Crystal	Symmetry	Functional	Remark	Result
monoclinic CdZn2Be2Te5	C2	r2SCAN+rVV10	-	unit-cell volume (Z = 2) 534.6 Å³; volume per atom 26.73 Å³
fcc La	-	WC	-	volume of the unit cell (4 atoms) 136.4 Å³
cubic Li2AuSb	F-43m	r2SCAN	-	volume of the unit cell 281.4 Å³; number of formula units Z 4
tetragonal In5N3As2	I4/mmm	r2SCAN	-	unit cell volume (20 atoms) 353.0 Å³
cubic ordered SrTa0.5Nb0.5O3	Fm-3m	PBEsol	-	unit-cell volume 519.5 Å³; number of atoms in the cell 40
tetragonal Mn2FeGa	P4/mmm	PET-OMat-S (machine-learned potential)	doubtful: it relaxed to a cell whose proportions differ from the given one's by over 8%	unit cell volume 48.19 Å³; number of formula units Z 1; volume per atom 12.05 Å³
Al3P2Sb	P-4m2	PBEsol	-	cell volume (Z = 2) 276.8 Å³
Ba2Pt6SbP	C2/m	r2SCAN	-	cell volume (20 atoms) 444.2 Å³
triclinic Li4Ni3Ti3Sb2O16	P1	r2SCAN+U	-	conventional cell volume 303.2 Å³; number of formula units Z 1; volume per atom 10.83 Å³
tetragonal K2TlVSe4	I-42m	PBEsol	-	cell volume V 467.3 Å³; number of formula units Z 2
cubic Na2CdPb	F-43m	r2SCAN	-	unit-cell volume (Z = 4) 398.4 Å³
C6H18BGaO	P21/c	HSE06+D3	-	volume of the conventional unit cell 926.0 Å³; number of atoms in the cell 108